Calculated properties

Hf2ZrTaS8 [C2/m] by r2SCAN+D3(BJ)-ATM => volume of the unit cell 522.3 Å³, number of formula units Z 2
monoclinic tin selenohypodiphosphate [Pc] by r2SCAN+rVV10 => unit cell volume (20 atoms) 523.8 Å³